Simulation summary

LaLuO<sub>3</sub> (space group P3m1) / r2SCAN meta-GGA / unit-cell volume (Z = 1): 73.00 Å³
YLuSi<sub>2</sub>O<sub>7</sub> (space group C2) / HSE06 hybrid DFT / unit-cell volume (22 atoms): 282.5 Å³
Cu2InNbSe4 (space group Ama2) / r2SCAN meta-GGA / unit-cell volume: 844.2 Å³ / number of atoms in the cell: 32
Ca<sub>2</sub>Cu<sub>2</sub>I (space group P-6m2) / r2SCAN+rVV10 / unit-cell volume (5 atoms): 126.4 Å³ / volume per atom: 25.29 Å³
Mg<sub>2</sub>Zn (space group Fddd) / r2SCAN meta-GGA / unit-cell volume: 935.0 Å³ / number of atoms in the cell: 48 / volume per atom: 19.48 Å³
TaV<sub>3</sub> (space group Fm-3m) / OFR2 / unit-cell volume: 229.5 Å³ / number of atoms in the cell: 16
LiCu2TaSe2S2 (space group P2) / WC / unit-cell volume (Z = 1): 189.4 Å³
Nb<sub>2</sub>Co<sub>3</sub>Al (space group P4/mmm) / MACE-MPA-0 (machine-learned potential) / unit-cell volume: 80.81 Å³ / number of formula units Z: 1 / volume per atom: 13.47 Å³
Ge2TeS (space group P21/m) / r2SCAN meta-GGA / unit-cell volume: 202.0 Å³ / number of formula units Z: 2 / volume per atom: 25.25 Å³
AsP (space group R3m) / DFT (PBEsol) / unit-cell volume (hexagonal axes, 6 atoms): 109.7 Å³
MgCd<sub>3</sub>S<sub>4</sub> (space group I-42m) / r2SCAN meta-GGA / unit-cell volume: 394.4 Å³ / number of formula units Z: 2
SrCo<sub>2</sub>In<sub>2</sub> (space group I4/mmm) / DFT (PBEsol) / unit-cell volume (Z = 2): 207.4 Å³